Simulation summary

BiRu2Sc6 (#71) / r²SCAN / unscreened plasma energy of the conduction electrons 1.63 eV / minimum Drude plasma frequency over polarization directions 1.51 eV / lowest bulk plasmon energy 12.70 eV / percentage of solar radiation absorbed by an opaque slab 46 % / visible transmittance T_vis at a film thickness of 10 nm 25 % / hyperbolic spectral bandwidth Δ(ħω) 0.00 eV
Nd12Re5C15 (P-62m) / r²SCAN / unscreened plasma energy of the conduction electrons 1.20 eV / minimum Drude plasma frequency over polarization directions 0.97 eV / lowest bulk plasmon energy 14.57 eV / percentage of solar radiation absorbed by an opaque slab 57 % / visible transmittance T_vis at a film thickness of 10 nm 31 % / hyperbolic spectral bandwidth Δ(ħω) 0.00 eV
GaMoRh2 (#123) / r²SCAN / unscreened plasma energy of the conduction electrons 5.39 eV / lowest bulk plasmon energy 13.16 eV / percentage of solar radiation absorbed by an opaque slab 38 % / visible transmittance T_vis at a film thickness of 10 nm 13 % / hyperbolic spectral bandwidth Δ(ħω) 0.00 eV / ⟨ε2^inter⟩ (800–2500 nm) 36
Sn6Ru4Sr (#121) / r²SCAN / unscreened plasma energy of the conduction electrons 1.17 eV / minimum Drude plasma frequency over polarization directions 1.03 eV / lowest bulk plasmon energy 14.40 eV / percentage of solar radiation absorbed by an opaque slab 54 % / visible transmittance T_vis at a film thickness of 10 nm 25 % / hyperbolic spectral bandwidth Δ(ħω) 0.00 eV
Al2ZnMg2 (#127) / r²SCAN / unscreened plasma energy of the conduction electrons 6.32 eV / minimum Drude plasma frequency over polarization directions 5.84 eV / lowest bulk plasmon energy 12.92 eV / quasi-static Q_LSPR (−ε1/ε2) at 633 nm 0.78 / percentage of solar radiation absorbed by an opaque slab 24 % / visible transmittance T_vis at a film thickness of 10 nm 11 %
Sr2Mg3Zn (R-3m) / r²SCAN / unscreened plasma energy of the conduction electrons 4.52 eV / lowest bulk plasmon energy 9.93 eV / quasi-static Q_LSPR (−ε1/ε2) at 633 nm 2.0 / percentage of solar radiation absorbed by an opaque slab 25 % / visible transmittance T_vis at a film thickness of 10 nm 48 % / hyperbolic spectral bandwidth Δ(ħω) 0.00 eV
TaNb6Ir (Cmmm) / r²SCAN / unscreened plasma energy of the conduction electrons 6.08 eV / minimum Drude plasma frequency over polarization directions 5.56 eV / lowest bulk plasmon energy 12.41 eV / quasi-static Q_LSPR (−ε1/ε2) at 633 nm 0.35 / percentage of solar radiation absorbed by an opaque slab 30 % / visible transmittance T_vis at a film thickness of 10 nm 16 %
TaWMo (P3m1) / r²SCAN / unscreened plasma energy of the conduction electrons 7.03 eV / minimum Drude plasma frequency over polarization directions 6.89 eV / lowest bulk plasmon energy 10.58 eV / quasi-static Q_LSPR (−ε1/ε2) at 633 nm 0.08 / percentage of solar radiation absorbed by an opaque slab 35 % / visible transmittance T_vis at a film thickness of 10 nm 18 %
Ag4Au2In3 (P-1) / r²SCAN / unscreened plasma energy of the conduction electrons 7.16 eV / minimum Drude plasma frequency over polarization directions 6.42 eV / lowest bulk plasmon energy 9.71 eV / quasi-static Q_LSPR (−ε1/ε2) at 633 nm 1.1 / percentage of solar radiation absorbed by an opaque slab 21 % / visible transmittance T_vis at a film thickness of 10 nm 23 %
Sr2AuZn7 (P-4m2) / r²SCAN / unscreened plasma energy of the conduction electrons 5.41 eV / minimum Drude plasma frequency over polarization directions 4.58 eV / lowest bulk plasmon energy 10.40 eV / quasi-static Q_LSPR (−ε1/ε2) at 633 nm 1.2 / percentage of solar radiation absorbed by an opaque slab 25 % / visible transmittance T_vis at a film thickness of 10 nm 31 %
In2LaSr2Sb4 (#12) / r²SCAN+rVV10 / unscreened plasma energy of the conduction electrons 2.21 eV / minimum Drude plasma frequency over polarization directions 1.47 eV / lowest bulk plasmon energy 12.78 eV / percentage of solar radiation absorbed by an opaque slab 58 % / visible transmittance T_vis at a film thickness of 10 nm 30 % / hyperbolic spectral bandwidth Δ(ħω) 0.00 eV
Rh5Sr2B4 (#69) / r²SCAN / unscreened plasma energy of the conduction electrons 3.28 eV / minimum Drude plasma frequency over polarization directions 3.07 eV / lowest bulk plasmon energy 12.97 eV / quasi-static Q_LSPR (−ε1/ε2) at 633 nm 0.01 / percentage of solar radiation absorbed by an opaque slab 49 % / visible transmittance T_vis at a film thickness of 10 nm 30 %
Zn2Au9MgCa2 (#21) / r²SCAN / unscreened plasma energy of the conduction electrons 4.99 eV / minimum Drude plasma frequency over polarization directions 4.85 eV / quasi-static Q_LSPR (−ε1/ε2) at 633 nm 0.71 / percentage of solar radiation absorbed by an opaque slab 31 % / visible transmittance T_vis at a film thickness of 10 nm 25 % / hyperbolic spectral bandwidth Δ(ħω) 0.00 eV
AuPd2Ca2 (#71) / r²SCAN / unscreened plasma energy of the conduction electrons 4.68 eV / minimum Drude plasma frequency over polarization directions 3.99 eV / lowest bulk plasmon energy 7.69 eV / quasi-static Q_LSPR (−ε1/ε2) at 633 nm 0.36 / percentage of solar radiation absorbed by an opaque slab 45 % / visible transmittance T_vis at a film thickness of 10 nm 40 %
Ir9Nb2Ti (#123) / r²SCAN / unscreened plasma energy of the conduction electrons 5.37 eV / minimum Drude plasma frequency over polarization directions 5.15 eV / percentage of solar radiation absorbed by an opaque slab 39 % / visible transmittance T_vis at a film thickness of 10 nm 9 % / hyperbolic spectral bandwidth Δ(ħω) 0.00 eV / ⟨ε2^inter⟩ (800–2500 nm) 30
Pd3In2Ga2 (Immm) / r²SCAN / unscreened plasma energy of the conduction electrons 6.26 eV / minimum Drude plasma frequency over polarization directions 4.98 eV / lowest bulk plasmon energy 12.90 eV / quasi-static Q_LSPR (−ε1/ε2) at 633 nm 0.24 / percentage of solar radiation absorbed by an opaque slab 36 % / visible transmittance T_vis at a film thickness of 10 nm 27 %
In4AuPtY2 (#38) / r²SCAN / unscreened plasma energy of the conduction electrons 3.48 eV / minimum Drude plasma frequency over polarization directions 2.93 eV / lowest bulk plasmon energy 12.32 eV / quasi-static Q_LSPR (−ε1/ε2) at 633 nm 0.05 / percentage of solar radiation absorbed by an opaque slab 44 % / visible transmittance T_vis at a film thickness of 10 nm 20 %
ZnAg6Mg (#123) / r²SCAN / unscreened plasma energy of the conduction electrons 8.23 eV / quasi-static Q_LSPR (−ε1/ε2) at 633 nm 7.2 / percentage of solar radiation absorbed by an opaque slab 13 % / visible transmittance T_vis at a film thickness of 10 nm 57 % / hyperbolic spectral bandwidth Δ(ħω) 0.00 eV / ⟨ε2^inter⟩ (800–2500 nm) 10
Hf3Cu4Ga2 (C2/m) / r²SCAN / unscreened plasma energy of the conduction electrons 3.53 eV / minimum Drude plasma frequency over polarization directions 3.06 eV / lowest bulk plasmon energy 14.14 eV / quasi-static Q_LSPR (−ε1/ε2) at 633 nm 0.15 / percentage of solar radiation absorbed by an opaque slab 44 % / visible transmittance T_vis at a film thickness of 10 nm 33 %
IrCa6Ba2 (#225) / r²SCAN / unscreened plasma energy of the conduction electrons 2.39 eV / lowest bulk plasmon energy 4.55 eV / transparency bandwidth above the plasmon resonance 0.00 eV / quasi-static Q_LSPR (−ε1/ε2) at 633 nm 0.38 / percentage of solar radiation absorbed by an opaque slab 43 % / visible transmittance T_vis at a film thickness of 10 nm 47 %
AgLiF5 (#82) / r²SCAN / unscreened plasma energy of the conduction electrons 3.08 eV / minimum Drude plasma frequency over polarization directions 0.06 eV / lowest bulk plasmon energy 4.19 eV / interband absorption onset energy 14.76 eV / transparency bandwidth above the plasmon resonance 10.56 eV / percentage of solar radiation absorbed by an opaque slab 60 %
SnAuV2 (#139) / r²SCAN / unscreened plasma energy of the conduction electrons 3.59 eV / minimum Drude plasma frequency over polarization directions 3.54 eV / lowest bulk plasmon energy 14.43 eV / percentage of solar radiation absorbed by an opaque slab 50 % / visible transmittance T_vis at a film thickness of 10 nm 20 % / hyperbolic spectral bandwidth Δ(ħω) 0.00 eV
Pb6Ba2Li (#225) / r²SCAN / unscreened plasma energy of the conduction electrons 2.97 eV / lowest bulk plasmon energy 10.49 eV / quasi-static Q_LSPR (−ε1/ε2) at 633 nm 0.27 / percentage of solar radiation absorbed by an opaque slab 35 % / visible transmittance T_vis at a film thickness of 10 nm 17 % / ⟨ε2^inter⟩ (800–2500 nm) 43
AgMg4Ca5 (#123) / r²SCAN / unscreened plasma energy of the conduction electrons 5.28 eV / minimum Drude plasma frequency over polarization directions 5.06 eV / lowest bulk plasmon energy 9.71 eV / quasi-static Q_LSPR (−ε1/ε2) at 633 nm 0.74 / percentage of solar radiation absorbed by an opaque slab 29 % / visible transmittance T_vis at a film thickness of 10 nm 45 %
Hf2PdZn (P4/mmm) / r²SCAN / unscreened plasma energy of the conduction electrons 4.45 eV / minimum Drude plasma frequency over polarization directions 4.37 eV / lowest bulk plasmon energy 14.09 eV / quasi-static Q_LSPR (−ε1/ε2) at 633 nm 0.16 / percentage of solar radiation absorbed by an opaque slab 41 % / visible transmittance T_vis at a film thickness of 10 nm 26 %
Al3PdNb2 (#194) / r²SCAN / unscreened plasma energy of the conduction electrons 2.95 eV / minimum Drude plasma frequency over polarization directions 2.17 eV / lowest bulk plasmon energy 19.49 eV / percentage of solar radiation absorbed by an opaque slab 42 % / visible transmittance T_vis at a film thickness of 10 nm 21 % / hyperbolic spectral bandwidth Δ(ħω) 0.00 eV
Y3Ca3Ge4 (#38) / r²SCAN / unscreened plasma energy of the conduction electrons 1.65 eV / minimum Drude plasma frequency over polarization directions 1.27 eV / lowest bulk plasmon energy 13.89 eV / percentage of solar radiation absorbed by an opaque slab 55 % / visible transmittance T_vis at a film thickness of 10 nm 29 % / hyperbolic spectral bandwidth Δ(ħω) 0.00 eV
Sc4SiC2Bi (#187) / r²SCAN / unscreened plasma energy of the conduction electrons 4.69 eV / minimum Drude plasma frequency over polarization directions 1.21 eV / lowest bulk plasmon energy 14.07 eV / percentage of solar radiation absorbed by an opaque slab 47 % / visible transmittance T_vis at a film thickness of 10 nm 32 % / hyperbolic spectral bandwidth Δ(ħω) 0.52 eV
LaMgCu4Al2 (R-3m) / r²SCAN / unscreened plasma energy of the conduction electrons 5.27 eV / minimum Drude plasma frequency over polarization directions 3.58 eV / lowest bulk plasmon energy 12.74 eV / quasi-static Q_LSPR (−ε1/ε2) at 633 nm 0.25 / percentage of solar radiation absorbed by an opaque slab 34 % / visible transmittance T_vis at a film thickness of 10 nm 32 %
Rh4RuTa5 (#123) / r²SCAN / unscreened plasma energy of the conduction electrons 6.28 eV / minimum Drude plasma frequency over polarization directions 5.20 eV / lowest bulk plasmon energy 10.11 eV / percentage of solar radiation absorbed by an opaque slab 37 % / visible transmittance T_vis at a film thickness of 10 nm 16 % / hyperbolic spectral bandwidth Δ(ħω) 0.00 eV
CaMg8Ir4 (I4/mmm) / r²SCAN / unscreened plasma energy of the conduction electrons 3.90 eV / minimum Drude plasma frequency over polarization directions 3.47 eV / lowest bulk plasmon energy 11.19 eV / quasi-static Q_LSPR (−ε1/ε2) at 633 nm 0.22 / percentage of solar radiation absorbed by an opaque slab 42 % / visible transmittance T_vis at a film thickness of 10 nm 36 %
Pd6BaSi4 (#187) / r²SCAN / unscreened plasma energy of the conduction electrons 3.87 eV / minimum Drude plasma frequency over polarization directions 3.02 eV / lowest bulk plasmon energy 15.89 eV / quasi-static Q_LSPR (−ε1/ε2) at 633 nm 0.26 / percentage of solar radiation absorbed by an opaque slab 40 % / visible transmittance T_vis at a film thickness of 10 nm 38 %